Simulation summary

compound  symmetry  functional  Fermi-level density of states g(E_F) in the presence of SOC [per eV per atom]
CrAu6Zn  P4/mmm  DFT (r2SCAN)  0.36
Ca-Mg-Pd-Sn compound CaMg₂Pd₂Sn₂  R-3m  DFT (r2SCAN)  0.45